Mg2MoO4 (space group P4122); r²SCAN+U; total magnetic moment: 0.00 μB/formula unit